When Hg4SeS3 (P-43m) is calculated with DFT-PBEsol, the mean coefficient of linear thermal expansion at room temperature is 2.697 ppm/K, the Grüneisen γ(300 K) is 0.314, the heat capacity C_p at room temperature is 189.76 J/(mol K) and the S_298.15 is 363.20 J/(mol K).

We ran PBEsol, quasi-harmonic to first order, at constant pressure on O4ThTi (I41/amd) and found that its PBEsol specific heat at constant pressure at room temperature is 117.0 J/(mol K).

When B1 BrK is calculated with DFT-PBEsol, the mean coefficient of linear thermal expansion at room temperature is 39.66 ppm/K, the Grüneisen γ(300 K) is 1.598, the heat capacity C_p at room temperature is 51.84 J/(mol K) and the S_298.15 is 96.30 J/(mol K). Measurements on it find a linear thermal expansion coefficient of 38.4 10⁻⁶/K (single crystal, 300 K), a Grüneisen parameter of 1.45, a heat capacity of 12.52 cal/(mol K) (298 K) and a standard entropy of 95.9 J/(mol K) (cubic, 298 K).

We ran PBEsol, harmonic, at constant volume on FrMo3O8 (P-3m1) and found that its harmonic lattice specific heat at 298 K computed with the PBEsol functional is 232 J/(mol K).

We ran PET-OMAD-S (machine-learned potential) on ZnAl2Se4 (I-4) and found that its wavenumber of the lowest-lying optical phonon at the Brillouin zone centre (negative if imaginary) is 78.94 1/cm, its mean coefficient of linear thermal expansion at room temperature is 9.273 ppm/K, its Grüneisen γ(300 K) is 0.711, its heat capacity C_p at room temperature is 160.79 J/(mol K) and its S_298.15 is 231.56 J/(mol K).

We ran PET-OMAD-S (machine-learned potential) on NbPd2 (Immm) and found that its wavenumber of the lowest-lying optical phonon at the Brillouin zone centre (negative if imaginary) is 129.5 1/cm, its mean coefficient of linear thermal expansion at room temperature is 10.59 ppm/K, its Grüneisen γ(300 K) is 2.480, its heat capacity C_p at room temperature is 72.96 J/(mol K) and its S_298.15 is 101.58 J/(mol K).

When B3DyO6 (P1) is calculated with a learned potential, quasi-harmonic to first order, at constant pressure, on a structure that the potential relaxed and DFT didn't, the heat capacity at constant pressure at 300 K by a learned potential is 139 J/(mol K).

We ran PBEsol+DMFT at 600 K with a fixed double counting, paramagnetic on tetragonal BMn2 (I4/mcm) (double counting: fixed, kelvin: 600) and found that its DMFT bandgap E_g in the PM phase is 0.0 eV, its DMFT mass enhancement is 1.8, its linear specific-heat coefficient γ (DMFT, per f.u.) is 10.4 mJ/(mol K²), its largest persistent on-site moment along one axis in the paramagnetic DMFT solution is 0.6 μB and its maximum DMFT instantaneous local moment √⟨m_z²⟩ is 2.10 μB. When BMn2 (phase not stated) is measured, the band gap is 0 eV (a metal, no gap) and the Sommerfeld coefficient is 13.761 mJ/(mol K²).